Calculated properties

- BeZnGe2As4 (space group No. 121), chlorine at an interstitial site: a hydrogen-like model (on r²SCAN's band mass) (remark: a hydrogen-like estimate) defect's donor level, below the conduction-band bottom 0.01 eV, defect's deepest level, from the nearer band edge 0.01 eV